Simulation summary

Mn2CoInN [P4/mmm]
functional: SCAN
remark: doubtful
mean atomic volume: 12.6 Å³/atom

TbS2 [P21/c], electrons
functional: HSE06
thermoelectric power at 900 K and a carrier density of 1e+18 cm⁻³: -488 uV/K
thermoelectric power at 900 K and a carrier density of 1e+19 cm⁻³: -309 uV/K
thermoelectric power at 900 K and a carrier density of 1e+20 cm⁻³: -133 uV/K

K3Y2US6 [C2/m]
functional: r²SCAN+rVV10
N_V (300 K): 6.1e+20 cm^-3
separation of the two highest valence bands in the VBM spin channel: 0.00 eV
E_VBM − E_VBM(opposite spin): 2.61 eV

Bi2Ge3Te6 [R-3m]
functional: HSE06+SOC
S (undoped, 300 K): 204 uV/K

MnPd12Cu6 [R-3]
functional: r²SCAN
avg. Bader vol. (Mn): 10.5 Å3
avg. Bader vol. (Pd): 15.5 Å3
avg. Bader vol. (Cu): 11.4 Å3

La3OsO7 [Cmcm]
functional: r²SCAN and HSE06
static dielectric constant κ: 36.0

BaSr2F6 [I4/mmm], samarium at the strontium position
functional: r²SCAN with HSE06 band edges
zero-phonon line for hole capture in charge state 0: 7.81 eV
reorganization energy for hole capture by the q = 0 defect: 1.48 eV
⟨ħω⟩ (h⁺ capture, initial q = 0): 36 meV
S (Huang–Rhys, lower bound) for h⁺ capture at q = 0: 41.4
classical energy barrier for hole capture by multiphonon emission at charge 0: 6.76 eV
luminescence band maximum for radiative capture of a hole by the defect with charge 0: 6.33 eV

TiO2 [Pnma], electron carriers
functional: HSE06+SOC
maximum PF/τ at room temperature: 14 ×10¹⁰ W/(m K² s)
maximum PF/τ at 600 K: 32 ×10¹⁰ W/(m K² s)
maximum PF/τ at 900 K: 45 ×10¹⁰ W/(m K² s)

V12Sn3P [Pmmm]
functional: r²SCAN
3d-projected electron count per V site in the occupied bands: 4.0
mean energy of the filled vanadium 3d states measured from the Fermi level: -1.50 eV
5s-projected electron count per Sn site in the occupied bands: 1.3
mean energy of the filled tin 5s states measured from the Fermi level: -8.67 eV
5p-projected electron count per Sn site in the occupied bands: 3.3
mean energy of the filled tin 5p states measured from the Fermi level: -3.46 eV

Hf4NiGe [I422]
functional: SCAN
formation energy: -0.49 eV atom⁻¹

CsRbLi2S2 [P4mm]
functional: r²SCAN
mean atomic volume: 25.0 Å³/atom

Zn5In [C2/m]
functional: r²SCAN
ρλ figure of merit along the worst transport axis: 12.5 ×10⁻¹⁶ Ω m²

amorphous Si0.7Y0.3O1.85/GaN stack
functional: r²SCAN
remark: a learned potential made the glass
insulator mass density ρ: 3.13 g cm⁻³
electronic contribution to the insulator's dielectric constant: 2.60

Ba2CuAuSb2 [P-6m2]
functional: r²SCAN+rVV10
5d-projected local density of states at the Fermi level per eV per barium atom: 0.093
3d-projected local density of states at the Fermi level per eV per copper atom: 0.003
5d-projected local density of states at the Fermi level per eV per gold atom: 0.006
5s-projected local density of states at the Fermi level per eV per antimony atom: 0.001
5p-projected local density of states at the Fermi level per eV per antimony atom: 0.020

SrRh6SiSb3 [P-6m2]
functional: r²SCAN
theoretical band-gap energy (incl. SOC): 0.00 eV

chalcopyrite CuGaTe2 [I-42d], uniaxially strained by +3% along [100]
functional: HSE06
lowest zone-centre optic mode frequency (negative when imaginary): 57.62 cm^-1